Computed values

Fe3Ni2 (Immm, No. 71) | vdW-DF-cx | total spin moment 8.99 μB/formula unit
Ag2HgSiTe2Se2 (C2, No. 5) | HSE06 | total spin moment 0.00 μB/formula unit
ZrRu2O6 (Pnnm, No. 58) | r2SCAN | total spin moment 0.00 μB/formula unit
beta-AgGaO2 | r2SCAN | total spin moment 0.00 μB/formula unit
Gd2CuMnO6 (P21/m) | r2SCAN+U | total spin moment 0.00 μB/formula unit
AuScO2 (P63/mmc, No. 194) | r2SCAN+rVV10 | total spin moment 0.00 μB/formula unit
HfAl2Mn3 (P4/mmm, No. 123) | AM05 (remark: another spin order may be lower) | total spin moment 7.39 μB/formula unit
GaTeBr3Cl4 (P3, No. 143) | r2SCAN+D4 | total spin moment 0.00 μB/formula unit
Sc2Ti2N4H (Fd-3m, No. 227) | r2SCAN | total spin moment 0.00 μB/formula unit
MnGeO4 (C2/m, No. 12) | r2SCAN+rVV10 (remark: another spin order may be lower) | total spin moment 3.0 μB/formula unit
Zn2P2S6 (C2/m, No. 12) | r2SCAN+rVV10 | total spin moment 0.00 μB/formula unit
SrB4O7 (Pmn21) | r2SCAN+rVV10 | total spin moment 0.00 μB/formula unit